First-principles data

RuIn2 (space group P4/mmm) was studied in r2SCAN meta-GGA, where its nearest neighbours (Ru–In) equals 2.74 Å.